According to DFT (r2SCAN), the La<sub>3</sub>SiN<sub>4</sub>F (011) surface (space group Pnma) (F-terminated, with La beneath, from the bulk band edges) has a surface ionisation energy of 2.8 eV.
According to HSE06+D3, a 2D slab of GaSBr (space group Pmn2<sub>1</sub>) (1-layer slab) has a surface ionisation energy of 7.6 eV.
At the HISS level, the RbGaSbH (11-20) surface (space group P3m1) (thickness t = 8.7 Å) shows a surface ionisation energy of 4.6 eV.
At the DFT (r2SCAN) level, the Sr<sub>2</sub>AgAuO<sub>4</sub> (201) surface (space group C2/m) (O-terminated, with Sr<sub>2</sub>AgAuO<sub>2</sub> beneath, from the bulk band edges) shows a surface ionisation energy of 4.3 eV.
According to rVV10, a 2D slab of HfS<sub>2</sub> (space group R-3m) (number of layers: 4) has a surface ionisation energy of 6.5 eV.
At the hybrid DFT (HSE06) level, the (010) surface of SrTa2O6 (space group Pnma) (ending in half a plane of SrO2 over O, from the bulk band edges) shows a surface ionisation energy of 7.3 eV.
According to hybrid DFT (HSE06), the Cd<sub>2</sub>Si<sub>2</sub>AsP<sub>3</sub> (100) surface (space group C2) (terminated by a half layer of P, with CdSi beneath, from the bulk band edges) has a surface ionisation energy of 6.0 eV.
According to DFT (r2SCAN), the GaAlO<sub>3</sub> (10-11) surface (space group R32) (O-terminated, with Al beneath, from the bulk band edges) has a surface ionisation energy of 8.4 eV.
At the r²SCAN+rVV10 level, the Mg<sub>2</sub>Cd<sub>2</sub>Te<sub>3</sub>Se (101) surface (space group C2) shows a surface ionisation energy of 5.9 eV.
At the DFT (r2SCAN) level, the Dy<sub>2</sub>O<sub>3</sub> (01-11) surface (space group P-3m1) (O-terminated, with Dy beneath, from the bulk band edges) (remark: 4f levels left out) shows a surface ionisation energy of 5.8 eV.
At the hybrid DFT (HSE06) level, the (11-20) surface of K4ZnSb2 (space group R-3m) (5.9 Å film) shows a surface ionisation energy of 2.7 eV.
According to r²SCAN+U, the Sr<sub>2</sub>Ni(SeO<sub>3</sub>)<sub>3</sub> (1-10) surface (space group P-1) (O-terminated, with SeO beneath, from the bulk band edges) has a surface ionisation energy of 6.2 eV.
According to DFT (r2SCAN), the (010) surface of HgS (space group Pnma) has a surface ionisation energy of 6.1 eV. Measurements on HgS (phase not stated) find a surface ionisation energy of 5.9 eV (photoelectric threshold).
According to hybrid DFT (HSE06), the Ca<sub>3</sub>As<sub>2</sub> (0001) surface (space group P-3m1) (Ca-terminated, with As beneath, from the bulk band edges) has a surface ionisation energy of 3.0 eV.
At the DFT (r2SCAN) level, the (112) surface of CuCdF4 (space group I4/mcm) (ending in F over 2 F, from the bulk band edges) shows a surface ionisation energy of 7.5 eV.
According to hybrid DFT (HSE06), the DySBr (013) surface (space group Pmmn) (Br-terminated, with Dy, Br, 2 S, Dy and Br beneath, from the bulk band edges) (remark: 4f levels left out) has a surface ionisation energy of 7.3 eV.